DFT results

| formula | symmetry | case | theory | remark | result |
|---|---|---|---|---|---|
| quaternary Heusler CrFeCoGa | F-43m, No. 216 | - | GGA-PBEsol | - | lowest zone-center optical phonon frequency (negative if imaginary) 222.9 1/cm |
| BaCa2SeO6 | R-3 | +2% biaxial strain in the (0001) plane | GGA-PBEsol | - | lowest zone-center optical phonon frequency (negative if imaginary) 92.11 1/cm; orientationally averaged electronic relative permittivity ε_r,∞ 3.904; long-wavelength index of refraction (isotropic average) 1.976; birefringence (n_e − n_o) -0.016 |
| PdSn2 | Fm-3m | - | HSE | - | lowest zone-center optical phonon frequency (negative if imaginary) 129.5 1/cm |
| triclinic MnWO4 | P-1, No. 2 | - | GGA-PBEsol | not the ground state; doubtful: it relaxed to a cell whose proportions differ from the given one's by over 8% | lowest zone-center optical phonon frequency (negative if imaginary) 92.11 1/cm |
| trigonal InAl2N3 | P3m1, No. 156 | - | r²SCAN | - | lowest zone-center optical phonon frequency (negative if imaginary) 62.57 1/cm; orientationally averaged electronic relative permittivity ε_r,∞ 5.132; long-wavelength index of refraction (isotropic average) 2.265 |
| AsOF | Pna21 | - | r2SCAN+D3(BJ) | - | lowest zone-center optical phonon frequency (negative if imaginary) 52.42 1/cm |
| trigonal Pd2In3 | P-3m1, No. 164 | uniaxial [0001] strain of +1.2% | MACE-MPA-0 (machine-learned potential) | - | lowest zone-center optical phonon frequency (negative if imaginary) 78.24 1/cm |
| rhombohedral AlB4N4P | R3m, No. 160 | - | GGA-PBEsol | - | lowest zone-center optical phonon frequency (negative if imaginary) 156.7 1/cm |
| NiPtAg2O4 | P2/m | -1.5% uniaxial strain along [010] | PET-OMat-S (machine-learned potential) | - | lowest zone-center optical phonon frequency (negative if imaginary) 26.98 1/cm |
| trigonal CuAu2BiIn | P3m1, No. 156 | - | r²SCAN | - | lowest zone-center optical phonon frequency (negative if imaginary) 27.81 1/cm |
| hexagonal TiSe2 | P63mc, No. 186 | under biaxial strain of -0.8% in the (0001) plane | optB88-vdW | - | lowest zone-center optical phonon frequency (negative if imaginary) 26.55 1/cm |
| HfZr2MoN4 | P-6m2 | - | GGA-PBEsol | - | lowest zone-center optical phonon frequency (negative if imaginary) 43.37 1/cm; ρ_ph(300 K) in the ab plane 150.2 μΩ-cm; phonon contribution to the c-axis resistivity at room temperature 99.91 μΩ-cm; electron-phonon coupling strength λ 1.755; electronic MFP λ_e (T = 300 K) 1.625 nm |
| MgGa3O | Pm-3m | - | r²SCAN | - | lowest zone-center optical phonon frequency (negative if imaginary) -238.1 1/cm |
| monoclinic BaPb2V6O18 | C2, No. 5 | [001], [010] shear strain component = +1.5% | PET-OMAD-S+D3(BJ) (machine-learned potential) | - | lowest zone-center optical phonon frequency (negative if imaginary) 35.09 1/cm |
| trigonal ordered Mg2Sn0.5Ge0.5O4 | P3m1, No. 156 | - | rigid-ion Morse (force field) | - | lowest zone-center optical phonon frequency (negative if imaginary) -98.84 1/cm |
| monoclinic BiSbV2O8 | P2, No. 3 | (100) plane strained biaxially by +4.5%, remaining dimensions unchanged | r²SCAN | - | lowest zone-center optical phonon frequency (negative if imaginary) -90.41 1/cm; orientationally averaged electronic relative permittivity ε_r,∞ 4.069; long-wavelength index of refraction (isotropic average) 2.017 |
| tetragonal ordered InAs0.8Sb0.2 | I-4m2, No. 119 | - | PET-OMAD-S+D3(BJ) (machine-learned potential) | - | lowest zone-center optical phonon frequency (negative if imaginary) 34.70 1/cm |
| tetragonal ordered Rb2Te0.5Se0.5 | P4/mmm, No. 123 | - | HISS+SOC | - | lowest zone-center optical phonon frequency (negative if imaginary) 47.48 1/cm |
| cubic NbNiCuAl | F-43m, No. 216 | at the lattice parameters of ZrNiCuAl | GGA-PBEsol | doubtful: differences from other cells or methods may come from unequal k-meshes, smearings or other settings | lowest zone-center optical phonon frequency (negative if imaginary) 114.9 1/cm |
| rhombohedral ordered Cd0.5Hg0.5Te | R3m, No. 160 | - | GGA-PBEsol | - | lowest zone-center optical phonon frequency (negative if imaginary) 19.30 1/cm |
| cubic BaPO3 | Fm-3m, No. 225 | - | SevenNet-l3i5 (machine-learned potential) | - | lowest zone-center optical phonon frequency (negative if imaginary) -576.8 1/cm |
| monoclinic Cs2H2S | C2/c, No. 15 | - | GGA-PBEsol | - | lowest zone-center optical phonon frequency (negative if imaginary) -88.60 1/cm; orientationally averaged electronic relative permittivity ε_r,∞ 3.935; long-wavelength index of refraction (isotropic average) 1.984 |
| NiHf | P21/m | - | BEEF-vdW | - | lowest zone-center optical phonon frequency (negative if imaginary) 91.27 1/cm |
| Ca2AgCuAs2 | P-6m2 | on the lattice of Sr2AgCuAs2 | r²SCAN | - | lowest zone-center optical phonon frequency (negative if imaginary) 45.44 1/cm |
| hexagonal ordered W0.25Mo0.75Se2 | P-6m2, No. 187 | uniaxial [11-20] strain of -1.5% | rVV10 | - | lowest zone-center optical phonon frequency (negative if imaginary) 15.40 1/cm |
| tetragonal Hf4N2O5 | I4cm, No. 108 | - | MACE-MPA-0 (machine-learned potential) | - | lowest zone-center optical phonon frequency (negative if imaginary) 89.07 1/cm |
| tetragonal FeCu4S4 | I-42m, No. 121 | +3% [001] uniaxial strain, lateral dimensions fixed | GGA-PBEsol | - | lowest zone-center optical phonon frequency (negative if imaginary) 87.78 1/cm |
| tetragonal ordered AlP0.5As0.25Sb0.25 | P-4m2, No. 115 | - | r²SCAN | - | lowest zone-center optical phonon frequency (negative if imaginary) 74.43 1/cm; Tr(κ_L)/3 at room temperature 38.87 W/m-K; lattice contribution to the thermal conductivity normal to the c axis at room temperature 44.99 W/m-K; c-axis component of the lattice thermal conductivity tensor at room temperature 26.62 W/m-K; directionally averaged lattice thermal conductivity at room temperature without isotope scattering 39.43 W/m-K |
| fluorite-type PtAl2 | Fm-3m, No. 225 | uniaxial [001] strain of -1.2% | MEAM (force field) | - | lowest zone-center optical phonon frequency (negative if imaginary) 339.4 1/cm |
| orthorhombic TaNb2P3 | Imm2, No. 44 | - | r²SCAN | - | lowest zone-center optical phonon frequency (negative if imaginary) 66.14 1/cm |
| tetragonal Y2AsN | P4/mmm, No. 123 | - | MACE-MPA-0 (machine-learned potential) | - | lowest zone-center optical phonon frequency (negative if imaginary) -233.9 1/cm |
| tetragonal ZnNi2Ga | P4/mmm, No. 123 | - | HSE | - | lowest zone-center optical phonon frequency (negative if imaginary) 157.2 1/cm |